Simulation summary

DFT-r2SCAN run on Ti3Mo3Si2B (P-62m) finished: theoretical density = 6.51 g/cm^3, atomisation energy per atom = 5.76 eV per atom, electronic DOS g(E_F) = 0.61 per eV per atom
DFT-r2SCAN run on Ni3H4 (Pm-3m) finished: magnetization M = 0.00 Bohr magnetons per atom
DFT-r2SCAN run on SrCaBi (I4/mmm) finished: magnetization M = 0.00 Bohr magnetons per atom
DFT-r2SCAN run on CrLaN2 (No. 43) finished: average volume per atom = 14.2 Å^3/atom
DFT-r2SCAN run on Pt4LaSi2 (No. 136) finished: enthalpy of formation = -0.97 eV per atom
r²SCAN+rVV10 run on Tl6ThI10 (C2/m) finished: theoretical density = 5.96 g/cm^3, atomisation energy per atom = 2.95 eV per atom
DFT-r2SCAN run on La2Ca5N10 (No. 12) finished: enthalpy of formation = -0.81 eV per atom
r²SCAN+rVV10 run on LiBF4 (No. 9) finished: magnetization M = 0.00 Bohr magnetons per atom